{"formula": "Al2NP", "sg": "Pmma, #51", "xc": "rev-vdW-DF2", "remark": "doubtful: the cells may differ in a second way, such as a distortion that only some of them made, so their differences needn't come from the stated change", "V/N [Å³/atom]": 14.5}
{"formula": "VMnFe4Si2", "sg": "R-3m, #166", "xc": "r2SCAN + spin-orbit coupling", "V orbital magnetic moment (spin quantization axis along c) [Bohr magnetons]": 0.003, "orbital contribution to the V magnetic moment with spins oriented along the a axis [Bohr magnetons]": -0.002}
{"formula": "Hf2V3Ir", "sg": "R-3m, #166", "xc": "DFT-r2SCAN", "⟨q_Bader⟩(Hf) [e]": 1.28, "⟨q_Bader⟩(V) [e]": 0.07, "⟨q_Bader⟩(Ir) [e]": -2.77}
{"formula": "BePb4S5", "sg": "R-3m, #166", "xc": "MACE-MPA-0 (machine-learned potential)", "remark": "without LO-TO splitting", "top zone-centre optical mode [cm^-1]": 280}
{"formula": "NbPN3", "sg": "Amm2", "xc": "DFT-r2SCAN", "visible light transmittance of a 10 nm film [%]": 58, "width of the hyperbolic region [eV]": 0.78, "average interband ε₂ between 800 and 2500 nm": 0.01}
{"formula": "C14H10N2NiO4S4", "sg": "P-1, #2", "xc": "r2SCAN+rVV10 shifted to the HSE06 gap", "calculated absorption onset relative to the band gap [eV]": 0.07, "ideal solar conversion efficiency of a 0.5 micron thick PV cell without phonon-assisted absorption [%]": 23.7}
{"formula": "Cd3Be5Se4Te4", "sg": "R3m", "xc": "PET-OMat-S (machine-learned potential)", "formation energy per atom [eV/atom]": -0.43}
{"formula": "Cu3Au-type TiPt3", "case": "pressure: 4 GPa", "xc": "MEAM (force field)", "min. optical phonon freq. at Γ (imag. as negative) [cm^-1]": 130.6}
{"formula": "Ag4Br5Cl2", "sg": "P-1", "xc": "r2SCAN+rVV10", "ρ × λ (worst axis) [×10⁻¹⁶ Ω m²]": 211}
{"formula": "Ti3TeCl7", "sg": "P3m1", "xc": "r2SCAN+U+rVV10", "Ti-projected spin moment magnitude from a calculation with spin-orbit coupling [Bohr magnetons]": 0.86, "total spin magnetization with SOC [μB per formula unit]": 3.00}
{"formula": "BaPd2Au4", "sg": "I4/mmm, #139", "xc": "DFT-PBEsol", "electronic DOS in a window of about ±0.2 eV centered on the Fermi energy [states/eV per atom]": 0.373, "modulus of rigidity (Hill average) [GPa]": 36.11, "VRH Young's modulus [GPa]": 98.46, "elastic tensor component C11 [GPa]": 159.6, "elastic tensor component C12 [GPa]": 121.3, "elastic tensor component C13 [GPa]": 80.77}
{"formula": "EuMoO4F", "sg": "P21/c", "case": "(001) surface, ending in O over F (out of OF), O (out of OF) and Mo, from the bulk band edges", "xc": "DFT-HSE06", "E_vac − E_CBM [eV]": 6.19}
{"formula": "Ru4PtGa5", "sg": "P4/mmm, #123", "xc": "DFT-r2SCAN", "reflection dip wavelength λ_dip [nm]": 640, "R at the reflectance dip [%]": 36}
{"formula": "YTaN2O", "sg": "Fmmm", "xc": "SCAN", "remark": "doubtful: it includes the strain energy of another functional's geometry", "formation energy per atom [eV/atom]": -2.15}
{"formula": "GeS2", "sg": "I-42d", "case": "N on S's site, in the growth that favours it most", "xc": "r2SCAN with HSE06 band edges", "energy of formation for net charge +3 with the electron chemical potential at the VBM [eV]": 1.86, "energy of formation for net charge +2 with the electron chemical potential at the VBM [eV]": 2.62, "energy of formation for net charge 0 with the electron chemical potential at the VBM [eV]": 3.06, "energy of formation for net charge -1 with the electron chemical potential at the VBM [eV]": 4.28}
{"formula": "Sr5(BO3)3Br", "sg": "C2221, #20", "xc": "DFT-r2SCAN", "remark": "signs depend on the cell's orientation", "piezoelectric tensor component e14 [C/m²]": 0.03, "piezoelectric tensor component e25 [C/m²]": 0.81, "piezoelectric tensor component e36 [C/m²]": -0.11}
{"formula": "lutetium titanate", "sg": "C2/m, #12", "case": "(001) surface plane, outermost layer a half-occupied layer of O, subsurface Ti, from the bulk band edges", "xc": "DFT-r2SCAN", "E_vac − E_CBM [eV]": 3.45}
{"formula": "Li6Mn2O7", "sg": "P-1, #2", "xc": "DFT-HSE06", "calculated minimum direct band gap [eV]": 3.79}
{"formula": "TaB(010)/BaMoO3(100) stack", "xc": "r2SCAN+rVV10", "ideal work of separation (W_sep) [J m-2]": 3.78, "shortest film–substrate distance [angstrom]": 2.09, "contact potential Vc [eV]": 1.21}
{"formula": "I4/mmm SrGa4(101) on Fdd2 Au2O3(100)", "xc": "r2SCAN+rVV10 with HSE06 band edges", "remark": "this method failed a lab check: a barrier's change between two metals on one substrate", "n-type barrier height [eV]": 0.943, "p-type barrier height [eV]": 1.56}
{"formula": "K2Hg2Bi", "sg": "Immm", "xc": "r2SCAN+rVV10", "unscreened intraband plasma energy [eV]": 4.02, "minimum Drude plasma frequency over polarization directions [eV]": 0.45, "position of the lowest plasmon resonance [eV]": 7.33, "total solar absorptance of an opaque surface [%]": 52, "visible light transmittance of a 10 nm film [%]": 24, "width of the hyperbolic region [eV]": 1.75}
{"formula": "wurtzite beryllium sulphide", "sg": "P63mc, #186", "case": "+1.5% isotropic strain within the (11-20) plane", "xc": "DFT-HSE06", "calculated band gap Eg [eV]": 4.62, "observed": "unstrained BeS (F-43m): band gap = 5.5 eV"}
{"formula": "orthorhombic NiGe", "sg": "Pnma", "xc": "rMS-RPBEl", "electronic DOS in a window of about ±0.2 eV centered on the Fermi energy [states/eV per atom]": 0.314}
{"formula": "ScZrRh2", "sg": "Fm-3m, #225", "xc": "PET-OMAD-S (machine-learned potential)", "bulk elastic modulus [GPa]": 156}